formula; space group; functional; formation energy [eV/atom]; lab value
RbNaBr2; R-3m; r²SCAN+rVV10; -1.86; -
Hf2TaC2N; P-3m1; r²SCAN; -1.33; -
ScYAlN3; P3m1; PW91; -1.50; -
Ca3Ni11B4; P6/mmm; r²SCAN; -0.31; -
MoS2; P63/mmc; r²SCAN; -0.98; formation enthalpy -275.4 kJ/mol (298 K)
Zr2Ir; I4/mcm; r²SCAN; -0.73; -
Cu2V2F15; P-1; r²SCAN+U; -2.38; -
HgZn2S3; P3m1; LDA; -0.64; -